## Ir4InB4 (space group P42/n)
r²SCAN results
main component Vzz of the EFG tensor at In: 30.4 ×10²¹ V/m²
ηQ(In): 0.00
modulus of the indium nuclear quadrupole coupling e²Qq/h: 567 MHz
highest ν_NQR(In): 94.5 MHz
main component Vzz of the EFG tensor at B: 1.74 ×10²¹ V/m²

## VCu2 (space group P6/mmm)
r²SCAN results
resistivity × MFP, worst axis: 41.6 ×10⁻¹⁶ Ω m²

## tetragonal zircon BiVO4 (space group I41/amd), Si on V's site
r2SCAN with HSE06 band edges results
remark: further charges may be stable
charge-state transition level (0/−1) under the CBM: 3.36 eV

## La4Sb2AsP (space group P2/m)
r2SCAN+rVV10 results
mean atomic volume: 31.5 Å³/atom

## TaNi3 (space group P2_1/m)
r²SCAN results
imaginary part of the interband dielectric function at 0.5 eV: 45
imaginary part of the interband dielectric function at 0.75 eV: 37
imaginary part of the interband dielectric function at 1 eV: 34
imaginary part of the interband dielectric function at 1.25 eV: 31
imaginary part of the interband dielectric function at 1.5 eV: 29
imaginary part of the interband dielectric function at 2 eV: 29

## In3VO7 (space group Cmcm)
r²SCAN results
∂Eg/∂p: 0.4 meV/GPa
computed band gap volume deformation potential: -0.06 eV
computed logarithmic volume derivative of the minimum direct bandgap: 0.03 eV
K: 157 GPa

## ZnIr2S4 (space group Fd-3m), electrons in the conduction band
HSE06 + spin-orbit coupling results
maximum S²σ/τ at room temperature: 28 ×10¹⁰ W/(m K² s)
maximum S²σ/τ at 600 K: 85 ×10¹⁰ W/(m K² s)
maximum S²σ/τ at 900 K: 140 ×10¹⁰ W/(m K² s)

## YTiRuSi2 (space group I-4m2)
r²SCAN results
remark: metallic, and in good metals electrons carry most of the heat
B/G: 2.41
longitudinal acoustic velocity: 6.29 km s⁻¹
transverse speed of sound: 3.25 km s⁻¹
mean sound velocity vm: 3.64 km s⁻¹
Debye temperature: 420 K
minimum lattice thermal conductivity κ_min: 1.1 W/m-K

## Pt(001) on LiGaO2(010) (β-NaFeO2 structure)
r2SCAN+rVV10 results
interface spacing: 2.07 Å

## Y2Rh5Zn2Sb (space group P4/mbm)
r²SCAN results
DOS(EF): 0.43 per eV per atom

## CaCd2P2 (space group P-3m1)
r²SCAN results
B0: 62 GPa

## In2GeS4 (space group Pnma), (100) facet, outermost layer S, subsurface Ge
r²SCAN results
Δz of surface S (positive away from the slab center): 0.17 Å

## CuAu-I Ga0.5Al0.5As, aluminum vacancy migration, ion charge: 3, path: the easiest that leads in all three directions
r2SCAN on a learned potential's paths results
energy barrier to migration in three dimensions using only the diffusing ion's own sites: 3.00 eV

## La2BC2 (space group I4/mmm)
r²SCAN results
resistivity × MFP, worst axis: 26.1 ×10⁻¹⁶ Ω m²

## BaSrBiAt (space group R3m)
r2SCAN+rVV10 shifted to the HSE06 gap results
ordinary index no at 589 nm (E ⊥ c): 3.13
real part of the refractive index for E ∥ c at 589 nm: 3.19

## La3NiPt (space group C2/m)
r²SCAN results
main component Vzz of the EFG tensor at Ni: 5.98 ×10²¹ V/m²
ηQ(Ni): 0.80
modulus of the nickel nuclear quadrupole coupling e²Qq/h: 23.4 MHz
highest ν_NQR(Ni): 12.9 MHz

## LaPtSbO6 (space group P-31m)
HSE results
computed band gap: 2.52 eV

## Pb2ZnSnTe4 (space group R3m)
r²SCAN results
mean atomic volume: 33.1 Å³/atom

## C10H14MnN8O2 (space group P-1)
r2SCAN+rVV10 results
second-order elastic constant C44: 4.9 GPa
second-order elastic constant C55: 12.5 GPa
second-order elastic constant C66: 6.2 GPa
second-order elastic constant C14: 3.2 GPa
second-order elastic constant C15: 0.6 GPa
second-order elastic constant C16: -3.8 GPa

## Li2ZrBr6 (space group P-31m)
r2SCAN+rVV10 results
formation energy relative to the convex hull: 0.0 meV atom⁻¹
cohesive energy: 3.69 eV/atom
density: 4.06 g/cm³

## Eu2ScMoO6 (space group P2_1/c)
r2SCAN+U results
average Bader charge of Eu: 1.86 e
average Bader charge of Sc: 2.07 e
average Bader charge of Mo: 2.32 e
average Bader charge of O: -1.35 e

## RuPd3As2 (space group Ibam)
r²SCAN results
DOS(EF): 0.13 per eV per atom

## CaLaPTe (space group R3m)
r2SCAN and r2SCAN+rVV10 results
largest linear electro-optic coefficient: 2.15 pm/V
maximum electro-optic figure of merit n³r: 51.7 pm/V
maximum electro-optic figure of merit n³r/ε (ε along the field): 3.00 pm/V

## ZnCrP2O7 (space group P1)
HISS results
magnetic moment per atom: 0.36 μ_B/atom